r²SCAN gives the rhodium platinum silicide RhPt3Si2 (P-4m2, tetragonal) a conventional cell volume of 90.36 Å³, a number of atoms in the cell of 6 and a volume per atom of 15.06 Å³.
r²SCAN predicts that the calcium gallium silicide Ca5Ga2Si (I4/mcm, tetragonal) has a conventional cell volume of 900.2 Å³, a number of formula units Z of 4 and a volume per atom of 28.13 Å³.
HSE gives C5 Nb2 Si2 Ti1 (P3m1, trigonal) a conventional cell volume (10 atoms) of 122.7 Å³ and a volume per atom of 12.27 Å³.
GGA-PBE predicts that diamond-cubic Ge has a conventional cell volume of 190.6 Å³, a number of atoms in the cell of 8 and a volume per atom of 23.83 Å³.
r²SCANh predicts that Ga15 Ni1 Si8 Te8 (C2, monoclinic) has a conventional cell volume of 1605 Å³, a number of atoms in the cell of 64 and a volume per atom of 25.08 Å³.
r²SCAN+SOC gives intermetallic TaSn (P213, cubic) a conventional cell volume of 159.1 Å³ and a number of atoms in the cell of 8.
r²SCAN+U predicts that the lithium silver chromium oxide LiAgCr2O4 (P-3m1, trigonal) has a conventional cell volume (8 atoms) of 82.48 Å³.
GGA-PBE gives B3 C3 Ce1 (Pm-3n, cubic) a conventional cell volume of 115.5 Å³ and a number of formula units Z of 2.
HSE gives ordered PtSe0.125S0.875 (P1, triclinic) a conventional cell volume of 277.3 Å³ and a number of atoms in the cell of 16.
r²SCAN predicts that intermetallic RhBe3 (I4/mmm, tetragonal) has a conventional cell volume (16 atoms) of 151.8 Å³.
r²SCAN gives the lithium copper sulfide LiCuS (P42/mmc, tetragonal) a conventional cell volume (Z = 2) of 85.81 Å³ and a volume per atom of 14.30 Å³.
r²SCAN+rVV10 gives the barium bismuth sulfide Ba8Bi5S (I-4, tetragonal) a conventional cell volume (28 atoms) of 1142 Å³.
GGA-PBEsol gives TaIrO4 (Pmmm) a conventional cell volume (Z = 2) of 134.8 Å³ and a volume per atom of 11.23 Å³.
r²SCAN+SOC gives the silver copper tin sulfide Ag2CuSnS4 (I-4, tetragonal) a conventional cell volume of 354.5 Å³ and a number of formula units Z of 2.
r²SCAN+U gives the strontium titanium oxide SrTiO2 (P4/nmm, tetragonal) a conventional cell volume of 237.6 Å³ and a number of formula units Z of 4.
GGA-PBEsol predicts that ordered Pd3PtZn0.5Cd1.5 (I4mm, tetragonal) has a conventional cell volume (24 atoms) of 369.5 Å³.
GGA-PBE gives α-BaZn2As2 a conventional cell volume (20 atoms) of 474.6 Å³ and a volume per atom of 23.73 Å³.
r²SCAN predicts that Co1 Ga2 Ir2 Mn1 Ti2 (P-4m2, tetragonal) has a conventional cell volume of 111.7 Å³ and a number of formula units Z of 1.
PET-MAD-S 1.6 (machine-learned potential) gives Cd4 Mg1 S2 Se3 (R3m, rhombohedral) a conventional cell volume (hexagonal axes) of 805.4 Å³, a number of formula units Z of 3 and a volume per atom of 26.85 Å³.
PET-OMAD-S+D3(BJ) (machine-learned potential) predicts that the yttrium gallium aluminum nitride YGa2AlN4 (Pm, monoclinic) has a conventional cell volume (Z = 1) of 98.69 Å³.
PET-OMat-S (machine-learned potential) gives the magnesium beryllium cadmium telluride MgBeCd2Te4 (Cm, monoclinic) a conventional cell volume of 514.0 Å³, a number of formula units Z of 2 and a volume per atom of 32.13 Å³.
r²SCAN gives intermetallic WCu (P-1, triclinic) a conventional cell volume of 1106 Å³ and a number of atoms in the cell of 80.
CHGNet 0.3.0 (machine-learned potential) gives Ga4 N3 P1 (P-43m, cubic) a conventional cell volume (8 atoms) of 114.3 Å³ and a volume per atom of 14.29 Å³.
GGA-PBE predicts that Cl1 H2 Li2 Sb1 (Pm, monoclinic) has a conventional cell volume of 114.4 Å³, a number of atoms in the cell of 6 and a volume per atom of 19.07 Å³.
r²SCAN gives scheelite-type NdAsO4 a conventional cell volume of 305.0 Å³ and a number of formula units Z of 4.
N12 predicts that the tantalum vanadium rhenium silicide Ta2V3Re6Si (Amm2, orthorhombic) has a conventional cell volume (Z = 2) of 343.6 Å³.
r²SCAN gives intermetallic Ca4Mg (P-421c, tetragonal) a conventional cell volume of 398.0 Å³, a number of atoms in the cell of 10 and a volume per atom of 39.80 Å³.
MACE-MPA-0 (machine-learned potential) predicts that VMnFeZn (F-43m) has a conventional cell volume (16 atoms) of 198.3 Å³.
MS0 gives α-GeTe (R3m, rhombohedral) a conventional cell volume (hexagonal axes, 6 atoms) of 157.3 Å³.
HSE gives rosiaite-type SrSb2O6 a conventional cell volume (Z = 1) of 130.7 Å³ and a volume per atom of 14.52 Å³.
r²SCAN predicts that the beryllium cadmium oxide BeCd2O3 (Imm2, orthorhombic) has a conventional cell volume of 148.1 Å³ and a number of atoms in the cell of 12.
HSE predicts that intermetallic TiVAl6 (P4/mmm, tetragonal) has a conventional cell volume (8 atoms) of 120.1 Å³.